Calculations on BaMg6In2 (No. 123) with r2SCAN yield a zz component of the Ba electric-field-gradient tensor in its principal axis system of 3.58 ×10²¹ V/m², a (Vxx − Vyy)/Vzz at the Ba site of 0.00, an absolute value of eQV_zz/h at the barium nucleus of 20.4 MHz, a highest nuclear quadrupole resonance frequency of barium of 10.2 MHz, a zz component of the In electric-field-gradient tensor in its principal axis system of 7.30 ×10²¹ V/m² and a (Vxx − Vyy)/Vzz at the In site of 0.00.
With r2SCAN+rVV10, we obtain for C6H10Cl2N4 (No. 14) a zz component of the Cl electric-field-gradient tensor in its principal axis system of -3.19 ×10²¹ V/m², a (Vxx − Vyy)/Vzz at the Cl site of 0.32, an absolute value of eQV_zz/h at the chlorine nucleus of 6.31 MHz and a highest nuclear quadrupole resonance frequency of chlorine of 3.21 MHz.
With r2SCAN, we obtain for Zr3Ta (No. 63) a zz component of the Ta electric-field-gradient tensor in its principal axis system of -4.62 ×10²¹ V/m², a (Vxx − Vyy)/Vzz at the Ta site of 0.48, an absolute value of eQV_zz/h at the tantalum nucleus of 354 MHz and a highest nuclear quadrupole resonance frequency of tantalum of 74.1 MHz.
With r2SCAN, we obtain for LaNiIrGa2 (No. 129) a zz component of the La electric-field-gradient tensor in its principal axis system of -3.43 ×10²¹ V/m², a (Vxx − Vyy)/Vzz at the La site of 0.00, an absolute value of eQV_zz/h at the lanthanum nucleus of 17.1 MHz, a highest nuclear quadrupole resonance frequency of lanthanum of 3.66 MHz, a zz component of the Ni electric-field-gradient tensor in its principal axis system of -2.14 ×10²¹ V/m² and a (Vxx − Vyy)/Vzz at the Ni site of 0.00.
With r2SCAN, we obtain for Eu4Cd2TlPb (No. 123) a zz component of the Pb electric-field-gradient tensor in its principal axis system of 1.44 ×10²¹ V/m² and a (Vxx − Vyy)/Vzz at the Pb site of 0.32.
Calculations on AuCu3-type TmPt3 with r2SCAN yield a zz component of the Tm electric-field-gradient tensor in its principal axis system of 0.00 ×10²¹ V/m².
With r2SCAN, we obtain for Sc4Ni2PtCu (No. 166) a zz component of the Ni electric-field-gradient tensor in its principal axis system of -0.25 ×10²¹ V/m², a (Vxx − Vyy)/Vzz at the Ni site of 0.00, an absolute value of eQV_zz/h at the nickel nucleus of 0.976 MHz, a highest nuclear quadrupole resonance frequency of nickel of 0.488 MHz, a zz component of the Cu electric-field-gradient tensor in its principal axis system of 0.43 ×10²¹ V/m² and a (Vxx − Vyy)/Vzz at the Cu site of 0.00.
With r2SCAN, we obtain for Ti4V2Mo5 (No. 2) a zz component of the V electric-field-gradient tensor in its principal axis system of 1.45 ×10²¹ V/m², a (Vxx − Vyy)/Vzz at the V site of 0.83, an absolute value of eQV_zz/h at the vanadium nucleus of 1.82 MHz and a highest nuclear quadrupole resonance frequency of vanadium of 0.362 MHz.
Calculations on BaCaAu2Ge2 (No. 164) with r2SCAN yield a zz component of the Ba electric-field-gradient tensor in its principal axis system of -3.78 ×10²¹ V/m², a (Vxx − Vyy)/Vzz at the Ba site of 0.00, an absolute value of eQV_zz/h at the barium nucleus of 21.6 MHz, a highest nuclear quadrupole resonance frequency of barium of 10.8 MHz, a zz component of the Ca electric-field-gradient tensor in its principal axis system of 1.63 ×10²¹ V/m² and a (Vxx − Vyy)/Vzz at the Ca site of 0.00.
Calculations on FeAsP (No. 14) with r2SCAN yield a zz component of the Fe electric-field-gradient tensor in its principal axis system of 10.3 ×10²¹ V/m², a (Vxx − Vyy)/Vzz at the Fe site of 0.95, a zz component of the As electric-field-gradient tensor in its principal axis system of -18.9 ×10²¹ V/m², a (Vxx − Vyy)/Vzz at the As site of 0.81, an absolute value of eQV_zz/h at the arsenic nucleus of 142 MHz and a highest nuclear quadrupole resonance frequency of arsenic of 78.3 MHz.
With r2SCAN, we obtain for Ba2Rh2Sn (C2/c) a zz component of the Ba electric-field-gradient tensor in its principal axis system of -13.4 ×10²¹ V/m², a (Vxx − Vyy)/Vzz at the Ba site of 0.88, an absolute value of eQV_zz/h at the barium nucleus of 76.4 MHz, a highest nuclear quadrupole resonance frequency of barium of 42.8 MHz, a zz component of the Rh electric-field-gradient tensor in its principal axis system of -3.44 ×10²¹ V/m² and a (Vxx − Vyy)/Vzz at the Rh site of 0.71.
With r2SCAN, we obtain for ordered Ta1.8Nb0.2O5 (No. 82) a zz component of the Nb electric-field-gradient tensor in its principal axis system of 8.13 ×10²¹ V/m², a (Vxx − Vyy)/Vzz at the Nb site of 0.00, an absolute value of eQV_zz/h at the niobium nucleus of 62.9 MHz and a highest nuclear quadrupole resonance frequency of niobium of 10.5 MHz.